Simulation summary

Formula, Symmetry, System, Theory, Result
cubic Laves phase YbIr2, -, -, DFT-r2SCAN, elastic stiffness constant C11 292 GPa; elastic stiffness constant C12 162 GPa; elastic stiffness constant C44 99.0 GPa
"film of MgF2(100) on TiO2(100) [P4_2/mnm], lattice match 2", -, -, r2SCAN+rVV10, separation work 2.01 J m⁻²; shortest nearest-neighbour distance across the interface 2.03 Å; interfacial dipole 0.243 eV
MnSc2SnO6, R3, calculated at 600 K, r2SCAN+U, force from third-order IFCs as % of that from second-order IFCs at classical thermal displacements 22; four-phonon percentage of the total scattering rate of heat-carrying phonons 10; percentage of κ_lat carried by phonon coherences 13
pirquitasite (Ag2ZnSnS4), I-4, CB electrons, HSE06 + spin-orbit coupling, "S (300 K, doping 1e+18 cm⁻³) -280 μV K⁻¹; S (300 K, doping 1e+19 cm⁻³) -112 μV K⁻¹; S (300 K, doping 1e+20 cm⁻³) -30 μV K⁻¹"
Ca8Sb5As, I-4, -, r2SCAN+rVV10, average QTAIM charge of Ca 1.38 e; average QTAIM charge of Sb -1.82 e; average QTAIM charge of As -1.98 e
PtSnSe, Pca2_1, -, DFT-r2SCAN, maximum phonon frequency 220 1/cm; highest zone-center longitudinal optical phonon frequency 218 1/cm; average phonon frequency ⟨ω⟩ 150 1/cm; Debye temperature from the mean lattice vibrational frequency 288 K; width of the widest forbidden frequency range between phonon bands 6 1/cm; E_ZPE 27.9 meV atom⁻¹
Sn3Sb2Se6, P-31m, -, DFT (LDA), C33 94.35 GPa; C44 28.78 GPa; νH 0.305; polycrystalline longitudinal elastic wave velocity vl 3.490 km/s; transverse elastic wave velocity in the polycrystal 1.849 km/s; Debye temperature (elastic) 204.5 K
film of Ar(110) on trigonal GeO2(10-10), -, -, r2SCAN+rVV10, shortest nearest-neighbour distance across the interface 3.33 Å; interfacial dipole -0.0980 eV
GeSiON2, P2_1, -, DFT-r2SCAN, mean on-site force constant Φii of Ge 533 N/m; mean on-site force constant Φii of Si 625 N/m; mean on-site force constant Φii of O 334 N/m; mean on-site force constant Φii of N 437 N/m
Zn(N3)2, C2, -, r2SCAN+rVV10, bulk modulus K 25 GPa
C10H10BaO8S2, C2/c, -, r2SCAN + spin-orbit coupling, r²SCAN energy gap with spin-orbit interaction 3.11 eV
SrCoRuO6 (11-22) surface, P312, "outermost layer O, subsurface 2 O, from the bulk band edges", DFT-HSE06, surface electron affinity 5.95 eV